According to r²SCAN, KMnIrP2 [#119] has a volume magnetization μ0M of 0.22 T and a DOS spin polarization at EF of -19 %.